First-principles data

| formula | space group | functional | cell volume V [Å³] | number of formula units Z |
|---|---|---|---|---|
| K<sub>2</sub>TaSbO<sub>6</sub> | P4/mmm | PBEsol | 125.9 | 1 |